Pt3Ag2 [I4/mmm] by r2SCAN => hyperbolic window width 0.00 eV, average interband ε₂ between 800 and 2500 nm 42
TlNbWO6 [Imma] by r2SCAN => first-neighbor distance r(W–O) 1.90 Å, first-neighbor distance r(Nb–O) 1.96 Å, first-neighbor distance r(Tl–O) 2.79 Å
ordered MgSe0.5Te0.5 [P4/mmm], +3.38% shear strain between [100] and [001] by PBEsol => lowest q = 0 optical phonon frequency ν_opt (minus sign if imaginary) 33.98 cm^-1
Zr2Ru4PbSn [P4/mmm] by r2SCAN => bulk modulus 201 GPa
PtSeSO8 [Cm] by optB88-vdW => calculated bandgap energy 1.9 eV
Fm-3m Pd(111) on R32 Ga7Te10(01-12) by r2SCAN+rVV10 => shortest nearest-neighbour distance across the interface 2.34 Å, interface dipole (ID) 0.31 eV
(112) Mn2FeGa surface [Imm2] by r2SCAN => surface energy per unit area 1.7 J/m²
β-Ag2Te [P21/c] by r2SCAN => mean phonon frequency 81 cm^-1, Debye temperature θD from the average phonon frequency 156 K, widest gap in the phonon density of states 0 cm^-1, zero-point energy 15.1 meV per atom, constant-volume specific heat (Cv, 298 K) 0.215 J/g·K [measured: Debye temperature = 150 K (α, monoclinic, 80 K)]
LuAgO2 [P6_3/mmc], +1.12% shear strain between [0001] and [1-100] by HSE06 => calculated bandgap energy 3.6 eV
Rb2KIrF6 [C2/m] by r2SCAN => energy spacing of the two uppermost valence bands 0.00 eV
Nd3FeGaSe7 [P6_3] by HSE06 => electronic contribution to the dielectric constant 7.70, RI 2.77, n_max − n_min 0.034, sub-gap reflectivity R 0.221, αel 49.4 Å³ per formula unit
TiPtZn [Cmcm] by r2SCAN => intraband plasma frequency 3.26 eV, root-mean-square Fermi velocity 3.72 ×10⁵ m/s, electrical resistivity times electron MFP 19.1 ×10⁻¹⁶ Ω m², min. plasma freq. 3.04 eV, ωp,max 3.44 eV, product of resistivity and electron mean free path along the most favourable axis 16.5 ×10⁻¹⁶ Ω m²
Cr4InGeN2 [P-6m2] by r2SCAN => interband part of Im ε(ω) at a photon energy of 3 eV 16, interband part of Im ε(ω) at a photon energy of 5 eV 9.5
RbTl2WCl8 [P2/m] by r2SCAN+U+rVV10 => enthalpy of formation -1.2 eV atom⁻¹
PdCuAsO [P4/nmm], +0.75% biaxial strain in the (001) plane by PBEsol+DMFT => largest local d moment surviving at long times in the paramagnet 0.390 μ_B, largest unscreened (instantaneous) d-shell local moment 0.859 μ_B, quasiparticle mass enhancement 1/Z 1.805
La2Cu2O5 [Pbam] by r2SCAN => c-axis hole effective mass 2.1 m0, hole mass along the a-axis 3.3 m0, mh* along b 3.6 m0